{"formula": "LiCrTe2", "sg": "Fd-3m", "xc": "DFT-r2SCAN", "volume of the unit cell [Å³]": 1514, "number of formula units Z": 16, "volume per atom [Å³]": 23.65}